Computed values

Cd5S2Se2Te (Imm2) was studied in r2SCAN+rVV10, where its electron band mass equals 0.11 m₀.
ZrNbCN (P4/nmm) was studied in PBEsol, where its logarithmically averaged phonon energy ħω_log equals 27.4 meV, its intrinsic London penetration depth equals 39 nm, its intrinsic coherence length ξ_0 equals 30 nm, its relative width of the superconducting gap distribution on the Fermi surface equals 27 % and its electron–phonon coupling constant times mean square phonon energy equals 1449 meV².
Electrons in SrLaAuS3 (Cmcm) was studied in r2SCAN + SOC, where its peak relaxation-time-normalized power factor at 600 K with S at least 100 μV K⁻¹ in absolute value equals 15 ×10¹⁰ W/(m K² s).
Within HSE06, Rb2NpS4 (I4/mmm) is found to have a calculated direct band gap of 1.09 eV.